Crystal, Space group, Theory, Result
triclinic NaTi4O8, #2, r2SCAN+U, net magnetization 0.08 μB/atom
β-AlIn0.25Ga0.75O3/β-(Al0.125Ga0.875)2O3 on a (001) β-Ga2O3 substrate, -, a dielectric-dependent hybrid + spin-orbit coupling, conduction band offset (second layer relative to the first layer) -0.362 eV; calculated bandgap of the first layer 5.706 eV; calculated bandgap of the second layer 5.231 eV